Simulation summary

- MoO3 in P4/nmm: DFT-PBEsol unit cell volume (8 atoms) 111.9 Å³
- C12H17FN2O3 in P-1: r²SCAN+rVV10 unit cell volume (Z = 2) 590.8 Å³
- KEuTi2O6 in P4/mmm: DFT-r2SCAN unit cell volume (Z = 1) 117.0 Å³
- Ba2SiSb6 in C2/m: DFT-r2SCAN cell volume V (Z = 16) 4974 Å³, volume per atom 34.54 Å³